Calculated properties

formula & symmetry & system & functional & result & expt. \\
\hline
KAg2AcI6 & R-3 & - & r2SCAN+rVV10 & calculated band gap 3.53 eV & - \\
SNAS (Sr$_{3}$Al$_{3}$Si$_{2}$NbO$_{14}$) & - & - & HSE06+BSE & binding energy of the lowest direct exciton 2.042 eV; energy of the lowest bright exciton 3.668 eV; refractive index at 589 nm with excitons 1.813 & - \\
monoclinic Cs2ThBr8 & C2/m & - & r2SCAN+rVV10 & field gradient Vzz (Cs) -6.00 ×10²¹ V/m²; field gradient's asymmetry (Cs) 0.64; quadrupole coupling size (Cs) 0.498 MHz; highest NQR line (Cs) 0.102 MHz; field gradient Vzz (Th) -14.8 ×10²¹ V/m²; field gradient's asymmetry (Th) 0.09 & - \\
CuAu-type CuInSe$_{2}$ & - & +3% (001) biaxial strain & r2SCAN meta-GGA & mean lattice thermal conductivity at 300 K 6.736 W/(m K); lattice thermal conductivity across the c axis at 300 K 7.147 W/(m K); lattice thermal conductivity along the c axis at 300 K 5.914 W/(m K); mean lattice thermal conductivity at 300 K with a single isotope of each element 6.780 W/(m K) & unstrained CuInSe2 (I-42d): thermal conductivity 3.7 W/(m K) (298 K); unstrained CuInSe2 (chalcopyrite, I-42d): thermal conductivity 0.086 W/(cm K), thermal conductivity 3.7 W/(m K) (300 K) \\
Ga$_{2}$Ti$_{5}$N$_{3}$ & R$\bar{3}$m & - & r2SCAN meta-GGA & resistivity times mean free path along worst axis 23.3 ×10⁻¹⁶ Ω m² & - \\
Ag$_{2}$CdGeTe$_{2}$Se$_{2}$ & C2 & - & HSE06 + spin-orbit coupling & undoped conductivity over relaxation time (best conducting, 600 K) 0.0047 ×10¹⁸ per Ω m s; undoped conductivity over relaxation time (best conducting, 900 K) 0.077 ×10¹⁸ per Ω m s; undoped conductivity over relaxation time (second, 600 K) 0.0046 ×10¹⁸ per Ω m s; undoped conductivity over relaxation time (second, 900 K) 0.075 ×10¹⁸ per Ω m s; undoped conductivity over relaxation time (third, 600 K) 0.0041 ×10¹⁸ per Ω m s; undoped conductivity over relaxation time (third, 900 K) 0.071 ×10¹⁸ per Ω m s & - \\
monoclinic Rb2Ca2US6 & C2/m & - & r2SCAN + spin-orbit coupling & valence spin splitting 0.00 meV; valence spin splitting coefficient α 0.00 eV Å; conduction spin splitting 0.00 meV; conduction spin splitting coefficient α 0.00 eV Å & - \\
Ca$_{5}$P$_{8}$ & C2/m & N substituting for P (NP), Wyckoff position 4i (0.28, 0, 0.74), at the chemical potential limit that most favours the defect & r2SCAN with HSE06 band edges & formation energy with Fermi level at valence band top (charge 0) 0.94 eV & - \\